{"formula": "tetragonal ordered ScAl0.5In2.5", "sg": "I4/mmm, no. 139", "xc": "PET-OMAD-S (machine-learned potential)", "average linear CTE at 300 K [10⁻⁶/K]": 18.95, "Gruneisen gamma at 300 K": 2.180, "Cp(300 K) [J/(mol K)]": 99.68, "entropy (298.15 K) [J/(mol K)]": 155.92}
{"formula": "tetragonal GaCuPd2", "sg": "I4/mmm, no. 139", "xc": "a learned potential, harmonic, on a structure that the potential relaxed and DFT didn't", "edge ratio ν_high/ν_low of the lowest-lying vibrational band gap predicted by an ML potential (1 for a gapless spectrum)": 1, "vibrational zero-point energy calculated with a machine learning force field [meV per atom]": 28.6, "vibrational entropy at 298 K from a machine-learning potential [J/(mol K)]": 139.2}
{"formula": "B1 tantalum monocarbide (TaC)", "case": "under 7.5 GPa", "xc": "DFT-LDA", "average linear CTE at 300 K [10⁻⁶/K]": 4.568, "Gruneisen gamma at 300 K": 1.890, "Cp(300 K) [J/(mol K)]": 36.48, "entropy (298.15 K) [J/(mol K)]": 39.82, "experiment": "TaC (Fm-3m) at ambient pressure: linear thermal expansion coefficient 6.7 10⁻⁶/K (ceramic, mean up to this temperature), heat capacity 36.4 J/(mol K), standard entropy 10.1 cal/(mol K) (S(298.15 K) - S(0 K))"}
{"formula": "cubic Ti3BPb", "sg": "Pm-3m, no. 221", "xc": "DFT (PBEsol)", "lowest Γ-point phonon frequency excluding acoustic modes (imaginary reported as negative) [1/cm]": 134.4, "average linear CTE at 300 K [10⁻⁶/K]": 8.188, "Gruneisen gamma at 300 K": 1.450, "Cp(300 K) [J/(mol K)]": 109.10, "entropy (298.15 K) [J/(mol K)]": 138.85}